Calculated properties

ScCr2Ge2 in I4/mmm / DFT (r2SCAN) / cell volume 168.6 Å³ / number of formula units Z 2
Ag2AlInW4O16 in P2 / PET-MAD-S 1.6+D3(BJ) (machine-learned potential) / cell volume (24 atoms) 286.6 Å³ / volume per atom 11.94 Å³
GeC4F2 in P21 / r²SCAN+rVV10 / cell volume 192.1 Å³ / number of formula units Z 2 / volume per atom 13.72 Å³
WC-type MoP / PET-OMat-S (machine-learned potential) / cell volume 28.99 Å³ / number of atoms in the cell 2 / volume per atom 14.49 Å³
IrCuZn4 in P4/mmm / DFT (r2SCAN) / cell volume (Z = 1) 96.77 Å³
As in Cmce / PBE+D3 / cell volume (8 atoms) 187.5 Å³ / volume per atom 23.43 Å³
Ag2ScF5 in Immm / rev-vdW-DF2 / cell volume (16 atoms) 234.2 Å³ / volume per atom 14.63 Å³
Ba2GeO4 in Pnma / r²SCAN0 / cell volume 468.2 Å³ / number of formula units Z 4
MgZn3P2S in P4/mmm / DFT-PBE / cell volume 133.6 Å³ / number of atoms in the cell 7
KPbCl5 in R32 / r²SCAN+rVV10 / cell volume (hexagonal axes) 595.6 Å³ / number of atoms in the cell 21
BaSr3Ca4Sb4 in Amm2 / hybrid DFT (HSE06) / cell volume 852.2 Å³ / number of atoms in the cell 24 / volume per atom 35.51 Å³
InGa2Al3P6 in Cm / GFN1-xTB (tight binding) / cell volume (24 atoms) 537.5 Å³
AlGa2As3 in Cmc21 / PET-MAD-S 1.6+D3(BJ) (machine-learned potential) / cell volume 540.5 Å³ / number of atoms in the cell 24
Ba2ZnGa5 in Cmcm / DFT (r2SCAN) / cell volume 812.8 Å³ / number of atoms in the cell 32
LaSnTaO6 in Pna21 / DFT (r2SCAN) / cell volume 477.4 Å³ / number of formula units Z 4
Na2Mg2Si2O7 in C2 / DFT (r2SCAN) / cell volume 335.7 Å³ / number of atoms in the cell 26
Fe2Pd3Cu in P4/mmm / DFT (r2SCAN) / cell volume (6 atoms) 81.48 Å³
MgSeF6 in P21/c / DFT (r2SCAN) / cell volume (Z = 2) 211.8 Å³
MgZnO2 in P3m1 / DFT (r2SCAN) / cell volume 47.28 Å³ / number of atoms in the cell 4
Au2ZnSnSe4 in I-42m / PET-OMat-S (machine-learned potential) / cell volume 431.9 Å³ / number of formula units Z 2
FeAu2Cu in P4/mmm / r²SCAN+rVV10 / cell volume (4 atoms) 58.45 Å³
Mn2FePt2CoAl2 in P-4m2 / PET-OMat-S (machine-learned potential) / cell volume 106.0 Å³ / number of atoms in the cell 8 / volume per atom 13.25 Å³
cubic CsPbCl3 in Pm-3m / DFT (r2SCAN) / cell volume 182.1 Å³ / number of atoms in the cell 5
xenotime-type LaPO4 / DFT-PBEsol / cell volume 326.0 Å³ / number of formula units Z 4 / volume per atom 13.58 Å³
MnNi2Cu in P4/mmm / DFT (r2SCAN) / cell volume (4 atoms) 46.20 Å³
Cd2SeS in Pmn21 / Stillinger-Weber (force field) / cell volume 209.8 Å³ / number of formula units Z 2 / volume per atom 26.22 Å³
Ge3Si in P-6m2 / GFN1-xTB (tight binding) / cell volume (8 atoms) 189.6 Å³
K2LiRhH6 in P-3m1 / r²SCAN+rVV10 / cell volume (Z = 1) 134.4 Å³
MnGe4S2Se3 in R3m / DFT-PBEsol (remark: not the ground state) / cell volume (hexagonal axes, Z = 3) 602.5 Å³
La5NiRe3O16 in P-1 / r²SCAN+U / cell volume (Z = 1) 321.8 Å³ / volume per atom 12.87 Å³
Ba2PdH4 in I4/mmm / PET-MAD-S 1.6 (machine-learned potential) / cell volume 245.9 Å³ / number of atoms in the cell 14 / volume per atom 17.57 Å³
PtHfSe2S2 in P2/m / r²SCAN+D4 / cell volume 136.4 Å³ / number of formula units Z 1